First-principles data

Q: What does r²SCAN give for olivine-type Al2BeO4 (T = 600 K)?
A: The a-axis κ_ph within one 100 nm crystallite is 7.4 W/m·K, the lattice thermal conductivity along the b axis within a single 100 nm grain is 11 W/m·K and the grain-interior phonon thermal conductivity parallel to c at 100 nm grain size is 11 W/m·K.

Q: What does r²SCAN+rVV10 give for Pmmn CrSBr(001) with a P4_2/mnm TiO2(100) overlayer, fit 2?
A: The W_sep is 0.251 J/m², the minimum distance across the interface d_min is 3.12 Å and the interfacial dipole shift is 0.398 eV.

Task: estimate the GGA-PBEsol result for AuCsSe2 (P4/mbm, #127) (at p = 1.5 GPa).
Answer: electron effective mass m* 0.49 mₑ

Task: estimate the r²SCAN result for NbBaS3 (P6_3/mmc, #194).
Answer: color coordinate L* 64, colour parameter a* -3, CIELAB yellow-blue coordinate b* 7 and chroma in the CIE L*a*b* colour space 8

Q: What does HSE give for GaIn2Cd3P3Se3 (Cm, #8)?
A: The heat of formation is -0.54 eV per atom.

Task: estimate the r²SCAN result for Ga3Rh2NiTi3 (P-62m, #189).
Answer: heat of formation -0.74 eV per atom

Task: estimate the r²SCAN+rVV10 result for Pt2SeS3 (C2/m, #12).
Answer: avg. on-site spring constant k of Pt 343 N/m, avg. on-site spring constant k of Se 171 N/m and avg. on-site spring constant k of S 172 N/m

Task: estimate the HSE result for InWO4 (P2_1/c, #14).
Answer: wavenumber of the lowest-lying optical phonon at the Brillouin zone centre (negative if imaginary) 84.93 cm-1

Q: What does HSE give for TlBiCr2O8 (P-3)?
A: The calculated minimum direct band gap is 3.26 eV, the calculated band gap including spin-orbit coupling is 2.89 eV and the calculated minimum direct band gap with spin-orbit coupling is 3.10 eV.

Q: What does r²SCAN give for LaAg4Al (F-43m)?
A: The formation energy relative to the convex hull is 100 meV per atom, the atomisation energy per atom is 3.34 eV per atom and the ρ is 8.05 g/cm^3.

Task: estimate the r²SCAN+rVV10 result for ZrSrAs2 (R-3m, #166).
Answer: imaginary dielectric function ε_2 (interband only) at 0.5 eV 1.1, imaginary dielectric function ε_2 (interband only) at 0.75 eV 1.1, imaginary dielectric function ε_2 (interband only) at 1 eV 13, imaginary dielectric function ε_2 (interband only) at 1.25 eV 23, imaginary dielectric function ε_2 (interband only) at 1.5 eV 19 and imaginary dielectric function ε_2 (interband only) at 2 eV 14

Task: estimate the r²SCAN+SOC result for negative charge carriers (e⁻) in CuBiO2 (P2_1/m, #11) (remark: The undoped crystal's own electrons and holes change the coefficient by 10 μV/K or more up to 10¹⁸ per cm³ at 900 K, and the second set's often at heavier doping and lower temperature too. Those values hang on the gap, and on giving electrons and holes the same relaxation time. r2SCAN usually makes a gap too narrow. HSE06 gives these bands a gap of 1.75 eV).
Answer: max. power factor/τ (Seebeck magnitude ≥ 100 μV/K, T = 300 K) 2.9 ×10¹⁰ W/(m K² s), max. power factor/τ (Seebeck magnitude ≥ 100 μV/K, T = 600 K) 8.2 ×10¹⁰ W/(m K² s) and max. power factor/τ (Seebeck magnitude ≥ 100 μV/K, T = 900 K) 25 ×10¹⁰ W/(m K² s)

Task: estimate the r²SCAN result for Mn4Ir2GaSi (P-4m2).
Answer: real part of the relative permittivity at 633 nm 7.8 and optical dielectric constant (imaginary part, 633 nm) 21

Task: estimate the r²SCAN+D3(BJ)-ATM result for C4H12F4O2Se2Sn2 (P-1, #2) (at p = 2 GPa).
Answer: hole effective mass (harmonic mean over directions) 1.913 mₑ

Task: estimate the r²SCAN result for MoDyO4F (P2_1/c, #14) (T = 300 K).
Answer: a-axis lattice thermal conductivity 2.5 W/m·K, κ_L,b 2.2 W/m·K and lattice thermal conductivity κ_l in the c direction 2.9 W/m·K

Q: What does r²SCAN give for MgY2Ge2 (P4/mbm, #127)?
A: The density of electronic states at ε_F is 0.25 per eV per atom.

Task: estimate the r²SCAN+rVV10 result for Co2Se2ICl (Pmm2).
Answer: density of electronic states at ε_F 0.12 per eV per atom

Task: estimate the r²SCAN+rVV10 result for melt-quenched amorphous Sn8Se92 (at.%) (remark: a learned potential made the glass).
Answer: harmonic specific heat at 500 K 0.299 J g⁻¹ K⁻¹ and harmonic specific heat at 600 K 0.300 J g⁻¹ K⁻¹

Task: estimate the r²SCAN result for NpCa2F8 (I4/mmm, #139).
Answer: saturation magnetisation μ_0M_s 0.21 T

Task: estimate the r²SCAN result for Va_Ta^{0} in TaTi7C8 (Fm-3m, #225) (Ta-rich).
Answer: formation energy before relaxation 9.60 eV and ΔM_tot 0.0 Bohr magnetons

Task: estimate the r²SCAN+rVV10 result for BaGaN (Pmma).
Answer: Ga–N nearest-neighbor distance 1.92 Å and Ba–N nearest-neighbor distance 2.83 Å

Task: estimate the r²SCAN result for InVTi2 (P4/mmm, #123).
Answer: shear modulus 46 GPa

Task: estimate the DD-RSH-CAM result for O_As in skutterudite IrAs3.
Answer: charge-state transition level (−/0) referenced to the VBM 0.00 eV and charge-state transition level (−/0) under the CBM 0.51 eV

Q: What does r²SCAN+rVV10 give for BiSr4PI2 (P2/m, #10)?
A: The V_zz at the Bi nucleus is 12.6 ×10²¹ V/m², the Bi quadrupolar asymmetry parameter η_Q is 0.82, the size of the Bi NMR quadrupolar coupling C_Q is 129 MHz, the highest pure quadrupole resonance frequency of bismuth is 20.2 MHz, the V_zz at the P nucleus is 1.57 ×10²¹ V/m² and the P quadrupolar asymmetry parameter η_Q is 0.86.

Task: estimate the r²SCAN result for AlMgCa2 (P4/mmm, #123).
Answer: unscreened free-carrier plasma energy ħω_p 4.27 eV, minimum unscreened plasma energy over polarizations 3.43 eV, lowest plasmon excitation energy 10.91 eV, plasmonic quality factor −ε_1/ε_2 at 633 nm 0.03, fraction of incident sunlight absorbed by an opaque specimen 36 % and luminous transmittance of a 10 nm thick film 25 %

Task: estimate the r²SCAN result for BiLuO3 (Pnma, #62).
Answer: phonon frequency ω of the mode with the highest Raman intensity 395 cm-1, area percentage of the strongest Raman peak 25, scattering efficiency per unit path length and solid angle of the strongest Raman peak 580 ×10⁻⁹ per cm per sr, total Raman scattering efficiency 2300 ×10⁻⁹ per cm per sr and directionally averaged high-frequency permittivity 5.32

Task: estimate the r²SCAN result for the hcp Al (10-10) surface (Al termination above Al).
Answer: outward displacement of the outermost Al atoms relative to the slab centre -0.07 Å

Task: estimate the r²SCAN result for L12 Pd3Co.
Answer: wavenumber of the lowest-lying optical phonon at the Brillouin zone centre (negative if imaginary) 141.4 cm-1

Task: estimate the r²SCAN result for Ga2SeSTe (Cc, #9).
Answer: wavenumber of the lowest-lying optical phonon at the Brillouin zone centre (negative if imaginary) 49.26 cm-1

Task: estimate the r²SCAN result for AgLa3O (Cmcm, #63).
Answer: bulk modulus B 57 GPa

Task: estimate the SevenNet-0 (machine-learned potential) result for CSe2 (P4_2/mnm, #136) (P41212 starting geometry) (remark: doubtful: it includes the strain energy of another functional's geometry).
Answer: heat of formation 0.67 eV per atom

Q: What does r²SCAN give for ZnAuTi2 (Pmmm, #47)?
A: The titanium 3d density of states at the Fermi energy per eV per titanium atom is 0.96, the gold 5d density of states at the Fermi energy per eV per gold atom is 0.13 and the zinc 3d density of states at the Fermi energy per eV per zinc atom is 0.018.